DFT results

DD-RSH-CAM predicts that the H_i defect in tetragonal Au2SrS2 (I41/amd, tetragonal) has a trap level E_t − E_v (+1/-1) of 2.00 eV and a trap depth E_c − E_t (+1/-1) of 0.95 eV.
r²SCAN with HSE06 band edges gives the Co_Ga defect in monoclinic Ga6Sr5O14 (P21/c, monoclinic) (at (0.1, 0.73, 0.74) on a 4e lattice site) a trap level E_t − E_v (+1/0) of 1.67 eV, a trap depth E_c − E_t (+1/0) of 3.10 eV, a trap level E_t − E_v (0/-1) of 3.25 eV and a trap depth E_c − E_t (0/-1) of 1.51 eV.
HSE06 gives the V_S defect in monoclinic CdMg5S6 (C2/m, monoclinic) (Wyckoff position 8j (0.24, 0.17, 0.25)) (remark: further charges may be stable) a trap level E_t − E_v (+2/0) of 1.79 eV and a trap depth E_c − E_t (+2/0) of 1.28 eV.
r²SCAN with HSE06 band edges predicts that the H_i defect in cubic NbAlBa2O6 (Fm-3m, cubic) (remark: further charges may be stable) has a trap level E_t − E_v (+1/0) of 3.67 eV.
HSE06 predicts that Sb on Si's site next to Zn on Si's site in diamond cubic Si (Fd-3m) (remark: at or just beyond a band edge in HSE06) has a trap level E_t − E_v (+1/0) of -0.03 eV and a trap depth E_c − E_t (+1/0) of 1.17 eV.
PBE0 predicts that La on Hf's site next to Y on Hf's site in HfZrO4 (Pc) (an ordered alloy) (remark: the host may rearrange around La_Hf–Y_Hf(+2); the host may rearrange around La_Hf–Y_Hf(+1)) has a trap level E_t − E_v (+2/+1) of 0.85 eV.
r2SCAN predicts that the (Te_As + H_i) complex in zinc-blende GaAs (F-43m, cubic) has a trap level E_t − E_v (+2/0) of 0.13 eV.
PBE0 gives the (Mg_Hf + Mg_Hf) complex in monoclinic HfO2 (P21/c, monoclinic) (remark: the host may rearrange around Mg_Hf–Mg_Hf(-1)) a trap level E_t − E_v (-1/-2) of 1.92 eV.
DD-RSH-CAM gives the S_Hg defect in tetragonal BeHgS2 (I-42d, tetragonal) a trap level E_t − E_v (+2/+1) of 0.15 eV, a trap depth E_c − E_t (+2/+1) of 2.70 eV, a trap level E_t − E_v (+1/0) of 0.73 eV, a trap depth E_c − E_t (+1/0) of 2.12 eV, a trap level E_t − E_v (0/-1) of 2.05 eV and a trap depth E_c − E_t (0/-1) of 0.80 eV.
r²SCAN with HSE06 band edges predicts that the W_Nb defect in orthorhombic Nb3LiO8 (Cmcm, orthorhombic) (8f lattice site located at 0, 0.13, 0.56) (remark: further charges may be stable) has a trap level E_t − E_v (+1/0) of 3.49 eV.
HSE06 gives interstitial S in HfS2 (R-3m) a trap level E_t − E_v (+2/0) of 0.53 eV and a trap depth E_c − E_t (+2/0) of 1.29 eV.
HSE06 predicts that the (Sc_Al + V_Al) complex in wurtzite AlN (remark: Sc_Al–v_Al can rearrange into a lower defect) has a trap level E_t − E_v (+1/0) of 0.92 eV, a trap depth E_c − E_t (+1/0) of 4.68 eV, a trap level E_t − E_v (0/-1) of 1.79 eV, a trap depth E_c − E_t (0/-1) of 3.81 eV, a trap level E_t − E_v (-1/-2) of 2.44 eV and a trap depth E_c − E_t (-1/-2) of 3.16 eV.
DD-RSH-CAM gives the V_O defect in monoclinic SrSn2Cl6·5H2O (C2/c, monoclinic) (remark: further charges may be stable) a trap level E_t − E_v (+2/0) of 2.06 eV and a trap depth E_c − E_t (+2/0) of 4.09 eV.
r²SCAN with HSE06 band edges predicts that the V_Cu defect in orthorhombic CuBi2KS4 (Cmc21, orthorhombic) (remark: further charges may be stable) has a trap level E_t − E_v (0/-1) of 0.17 eV and a trap depth E_c − E_t (0/-1) of 1.33 eV.
HSE06 predicts that Pt on Si's site in amorphous Hf2Si2O5N2 (mean over sites) (remark: this method failed its lab check in oxides; a learned potential made the glass) has a trap level E_t − E_v (-2/-3) of 2.98 eV, a trap depth E_c − E_t (-2/-3) of 1.41 eV, a trap level E_t − E_v (0/-2) of 1.97 eV, a trap depth E_c − E_t (0/-2) of 2.41 eV, a trap level E_t − E_v (-1/-3) of 2.55 eV and a trap depth E_c − E_t (-1/-3) of 1.83 eV.
HSE06 gives the O_i defect in orthorhombic Ti2PtBa4O10 (Cmce, orthorhombic) (remark: further charges may be stable) a trap level E_t − E_v (0/-2) of 2.25 eV and a trap depth E_c − E_t (0/-2) of 1.45 eV.
r²SCAN with HSE06 band edges gives the Sb_Ge defect in monoclinic CaGeSiO5 (C2/c, monoclinic) a trap level E_t − E_v (+1/-1) of 4.52 eV and a trap depth E_c − E_t (+1/-1) of 1.21 eV.
DD-RSH-CAM predicts that the O_i defect in scheelite-type CaSeO4 has a trap level E_t − E_v (+2/+1) of 3.12 eV, a trap depth E_c − E_t (+2/+1) of 5.00 eV, a trap level E_t − E_v (+1/0) of 3.24 eV, a trap depth E_c − E_t (+1/0) of 4.88 eV, a trap level E_t − E_v (0/-2) of 5.54 eV and a trap depth E_c − E_t (0/-2) of 2.58 eV.
HSE06 gives the Mg_Al defect in hexagonal AlBeLa3S7 (P63, hexagonal) a trap level E_t − E_v (0/-1) of 0.04 eV and a trap depth E_c − E_t (0/-1) of 2.97 eV.
r2SCAN gives the Li_i defect in amorphous Zr18.18Al18.18O63.64 (site average) (remark: the same calculation in HSE06 failed its lab check; a learned potential made the glass) a trap level E_t − E_v (+1/0) of 3.68 eV.
HSE06 predicts that the Pr_Sn defect in monoclinic SnGeS3 (P21/c, monoclinic) (remark: 4f levels left out) has a trap level E_t − E_v (+1/-1) of 1.23 eV and a trap depth E_c − E_t (+1/-1) of 0.94 eV.
HSE06 predicts that the Al_Sn defect in orthorhombic SnAg2BaSe4 (I222, orthorhombic) has a trap level E_t − E_v (0/-1) of 0.03 eV and a trap depth E_c − E_t (0/-1) of 0.83 eV.
HSE06 gives the V_Ta defect in sulvanite-type TaCu3S4 (remark: further charges may be stable) a trap level E_t − E_v (0/-1) of 0.91 eV, a trap depth E_c − E_t (0/-1) of 2.01 eV, a trap level E_t − E_v (-1/-2) of 1.86 eV, a trap depth E_c − E_t (-1/-2) of 1.06 eV, a trap level E_t − E_v (-2/-3) of 2.72 eV and a trap depth E_c − E_t (-2/-3) of 0.20 eV.
r²SCAN with HSE06 band edges gives O vacancy in NH4ScAs2O7 (P21/c) (site 4e at 0.01 0.52 0.27) (remark: further charges may be stable; The perfect crystal gains by a distortion that a defect or a carrier set off in another calculation, so it is probably unstable at 0 K, and these numbers are for the undistorted form) a trap level E_t − E_v (+2/0) of 2.20 eV and a trap depth E_c − E_t (+2/0) of 3.69 eV.
r²SCAN+rVV10 with HSE06 band edges gives the Be_i defect in monoclinic Be2MgTe3 (Cc, monoclinic) (remark: further charges may be stable) a trap level E_t − E_v (+2/0) of 1.73 eV, a trap depth E_c − E_t (+2/0) of 1.03 eV, a trap level E_t − E_v (0/-2) of 2.17 eV and a trap depth E_c − E_t (0/-2) of 0.59 eV.
r2SCAN gives the La_Si defect in amorphous Si42.86N57.14 (site average) (remark: the same calculation in HSE06 failed its lab check in oxides; a learned potential made the glass) a trap level E_t − E_v (0/-1) of 0.32 eV.
HSE06 predicts that N on O's site in Ba2(BO3)Br (P-3m1) has a trap level E_t − E_v (+1/0) of 0.87 eV, a trap depth E_c − E_t (+1/0) of 4.02 eV, a trap level E_t − E_v (0/-1) of 2.69 eV and a trap depth E_c − E_t (0/-1) of 2.19 eV.
DD-RSH-CAM gives O vacancy in YAlO3 (Pnma) (site 4c at 0.48 0.25 0.58) (remark: further charges may be stable) a trap level E_t − E_v (+2/+1) of 4.44 eV, a trap depth E_c − E_t (+2/+1) of 4.50 eV, a trap level E_t − E_v (+1/0) of 5.12 eV, a trap depth E_c − E_t (+1/0) of 3.82 eV, a trap level E_t − E_v (0/-1) of 7.67 eV and a trap depth E_c − E_t (0/-1) of 1.27 eV.
HSE06 predicts that the Zr_Tb defect in M-TaTbO4 (remark: 4f levels left out) has a trap level E_t − E_v (+1/0) of 4.99 eV, a trap depth E_c − E_t (+1/0) of 0.71 eV and a trap level E_t − E_v (0/-1) of 5.34 eV.
r²SCAN with HSE06 band edges predicts that the Sc_Cu defect in trigonal GaScCu2O4 (P-3m1, trigonal) (remark: further charges may be stable) has a trap level E_t − E_v (+2/+1) of 1.88 eV and a trap depth E_c − E_t (+2/+1) of 0.65 eV.
HSE06 gives the O_i defect in benitoite-type MgKP3O9 (remark: further charges may be stable) a trap level E_t − E_v (0/-2) of 2.89 eV and a trap depth E_c − E_t (0/-2) of 4.12 eV.
r²SCAN with HSE06 band edges gives the V_O defect in monoclinic NbO2 (P21/c, monoclinic) (at (0.12, 0.73, 0.4) on a 4e lattice site) (remark: further charges may be stable) a trap level E_t − E_v (+1/0) of 0.60 eV and a trap depth E_c − E_t (+1/0) of 0.57 eV.